{"compound": "orthorhombic AuPSb2", "space_group": "Pmm2, No. 25", "system": "121Sb Mössbauer spectroscopy", "method": "DFT-r2SCAN", "average isomer shift relative to InSb [mm/s]": -2.50}
{"compound": "triclinic O2S3Sb4", "space_group": "P-1, No. 2", "system": "121Sb Mössbauer spectroscopy", "method": "r2SCAN+rVV10", "average isomer shift relative to InSb [mm/s]": -4.18}
{"compound": "tetragonal Ir3La2MnSb4", "space_group": "P-4m2, No. 115", "system": "121Sb Mössbauer spectroscopy", "method": "DFT-r2SCAN", "average isomer shift relative to InSb [mm/s]": 2.17}
{"compound": "SrPtSb2", "space_group": "Cmcm", "system": "121Sb Mössbauer spectrum", "method": "r2SCAN+rVV10", "average isomer shift relative to InSb [mm/s]": -0.30}
{"compound": "orthorhombic BaRb2Sb2Sn", "space_group": "Pmc21, No. 26", "system": "121Sb Mössbauer spectroscopy", "method": "r2SCAN+rVV10", "average isomer shift relative to InSb [mm/s]": 0.35}
{"compound": "orthorhombic ordered Sb2Se1.5S1.5", "space_group": "Pmc21, No. 26", "system": "121Sb Mössbauer spectroscopy", "method": "r2SCAN+rVV10", "average isomer shift relative to InSb [mm/s]": -6.13}
{"compound": "monoclinic Ag7Sb4Sr3", "space_group": "C2/m, No. 12", "system": "121Sb Mössbauer spectroscopy", "method": "DFT-r2SCAN", "average isomer shift relative to InSb [mm/s]": 0.73}
{"compound": "tetragonal Ir5Nb4Sb5", "space_group": "I-4, No. 82", "system": "121Sb Mössbauer spectroscopy", "method": "DFT-r2SCAN", "average isomer shift relative to InSb [mm/s]": 2.33}
{"compound": "monoclinic Cs6GaSb3", "space_group": "P21/m, No. 11", "system": "121Sb Mössbauer spectroscopy", "method": "r2SCAN+rVV10", "average isomer shift relative to InSb [mm/s]": 0.68}